First-principles data

We ran r2SCAN meta-GGA on Ba2BiF8 (space group Imm2, no. 44) and found that its rms displacement at 298 K (Ba, a) is 0.096 Å, its rms displacement at 298 K (Ba, b) is 0.108 Å, its rms displacement at 298 K (Ba, c) is 0.099 Å, its rms displacement at 298 K (Bi, a) is 0.083 Å, its rms displacement at 298 K (Bi, b) is 0.104 Å and its rms displacement at 298 K (Bi, c) is 0.159 Å.
We ran r2SCAN meta-GGA on MgPd6Cu (space group P4/mmm, no. 123) and found that its plasma frequency is 5.91 eV, its rms Fermi velocity is 4.27 ×10⁵ m/s and its resistivity times mean free path is 7.44 ×10⁻¹⁶ Ω m².
When the (112) surface of Ag2CdSnSe2S2 (space group Fmm2) (ending in Ag2CdSnSe2S2 over Ag2CdSnSe2S2, from the bulk band edges) is calculated with r2SCAN+rVV10, the surface ionization energy is 5.78 eV.
When neutral Vac_{O} (next to 1 V) in Y6VO12 (space group R-3, no. 148) (38-atom cell) is calculated with DFT (PBEsol) (remark: doubtful), the net spin moment of the cell is 0.000 μB.
When CaY2Rh2 (space group P4/mbm, no. 127) is calculated with r2SCAN meta-GGA (remark: metallic, and in good metals electrons carry most of the heat), the bulk over shear modulus is 3.74, the longitudinal sound speed is 4.18 km/s, the transverse sound speed is 1.86 km/s, the mean sound speed is 2.10 km/s, the Debye temperature is 220 K and the minimum lattice thermal conductivity is 0.55 W/(m K).
We ran r2SCAN meta-GGA on MgSb2O2(PO4)2 (space group P1, no. 1) and found that its computed least direct gap with spin-orbit coupling is 3.21 eV.
When Nb2MnPt3 (space group Cmmm, no. 65) is calculated with r2SCAN meta-GGA, the formation energy is -0.62 eV per atom.
When neutral V_{Rb} in RbSbS2 (space group P-1, no. 2) (site 2i at 0.21 0.89 0.08, Rb-rich) is calculated with r2SCAN+rVV10, the unrelaxed formation energy is 4.08 eV and the change of net moment is 1 μB.
When C16H10F2N2 (space group P21/c, no. 14) is calculated with r2SCAN+rVV10, the electrons per atom (filled shells, C 2p) is 2.8, the band centre from the valence band top (filled shells, C 2p) is -5.03 eV, the electrons per atom (filled shells, H 1s) is 0.7, the band centre from the valence band top (filled shells, H 1s) is -5.90 eV, the electrons per atom (filled shells, N 2p) is 3.6 and the band centre from the valence band top (filled shells, N 2p) is -3.94 eV.
We ran r2SCAN meta-GGA on Cs2PbZnO4 (space group I-4, no. 82) and found that its distance to the next valence band is 0.27 eV.
When VPd4Ag (space group Pmmm) is calculated with r2SCAN meta-GGA, the resistivity times mean free path along worst axis is 19.5 ×10⁻¹⁶ Ω m².
When Y3PO3 (space group C2/m, no. 12) is calculated with r2SCAN meta-GGA, the hole mass (along b) is 0.16 m_e, the hole mass (at 6° from a) is 4.4 m_e and the hole mass (at 6° from the normal to the ab plane) is 11 m_e.
We ran r2SCAN+rVV10 on Dy(OH)2Cl (space group P21/m, no. 11) and found that its elastic constant (C46) is 5.7 GPa.
We ran HSE06 with spin–orbit coupling on the In0.6875Ga0.3125As0.0625P0.9375/InP heterojunction, (110) orientation, at the in-plane lattice constant of InP and found that its electron barrier from the first layer into the second is 0.059 eV, its hole barrier from the first layer into the second is 0.139 eV, its computed first layer's gap is 1.187 eV and its computed second layer's gap is 1.384 eV.
When Nb2MoAl7Co (space group Cm, no. 8) is calculated with HISS, the computed band gap is 0.00 eV.
When Ca2InSbN4 (space group Pmn21) (temperature: 300, grain: 20, mass of: Ca, mass: 24.3) is calculated with Boltzmann equation in the hybrid HSE06, with Ca's mass set to 24.3, the share of the lattice thermal conductivity that is tunnelling between modes at 300 K by the Boltzmann equation in HSE06, with one element's mass changed is 0.91 %, the share of the heat-carrying phonons' scattering that is by four-phonon collisions at 300 K by the Boltzmann equation in HSE06, with one element's mass changed is 4.2 %, the free path beyond which half of the heat is carried at 300 K by the Boltzmann equation in HSE06, with one element's mass changed is 92.5 nm, the lattice thermal conductivity along a at 300 K by the Boltzmann equation in HSE06, with one element's mass changed is 26.02 W/(m K), the lattice thermal conductivity along b at 300 K by the Boltzmann equation in HSE06, with one element's mass changed is 12.15 W/(m K) and the lattice thermal conductivity along c at 300 K by the Boltzmann equation in HSE06, with one element's mass changed is 20.35 W/(m K).
When neutral V_{Ta} in CuAl2-type Ta2Ni (Ta-rich) is calculated with r2SCAN meta-GGA (remark: ends as Ni on Ta's site beside a vacancy of Ni), the unrelaxed formation energy is 4.07 eV and the change of net moment is 0.0 μB.
We ran PBEsol+U on UCd2P2O10 (space group C2/m, no. 12) and found that its lowest optical phonon at the zone centre (negative if imaginary) is 49.48 cm⁻¹.
We ran r2SCAN+U on Li2Fe(SO4)2 (space group P21/c) and found that its Neel temperature is 8.1 K, its mean field temperature is 10 K, its Curie Weiss temperature is -10 K, its magnon bandwidth is 1.4 meV, its fastest magnon speed is 0.83 km/s and its slowest magnon speed is 0.51 km/s.
When Na3MnPu2Se6 (space group C2/m) is calculated with r2SCAN+rVV10, the mean Bader charge (Na) is 0.86 e, the mean Bader charge (Mn) is 1.21 e, the mean Bader charge (Pu) is 1.78 e and the mean Bader charge (Se) is -1.22 e.
When InHf3F15 (space group R-3c, no. 167) (at 600 K) is calculated with r2SCAN meta-GGA, the frequency below which heat is carried (50%) is 65 cm-1 and the frequency below which heat is carried (90%) is 190 cm-1.
We ran r2SCAN+rVV10 on LaICl2 (space group P21/m, no. 11) and found that its energy above hull is 0.0 meV/atom, its cohesive energy is 4.59 eV/atom, its density is 4.73 g/cm³ and its formation energy with spin-orbit coupling is -2.507 eV/atom.
We ran PBEsol with spin–orbit coupling on C15 HfW2 (space group Fd-3m, no. 227) and found that its plasma energy is 4.7 eV, its root mean square Fermi speed is 0.60 ×10⁶ m/s, its states of both spins at Fermi level is 0.42 per eV per atom, its electron phonon coupling lambda is 0.20, its transport electron phonon coupling is 0.20 and its phonon energy below which half of the transport coupling lies is 18 meV.
We ran r2SCAN meta-GGA on VMnFe5Co (space group C2/m, no. 12) and found that its volume is 11.9 Å³ per atom.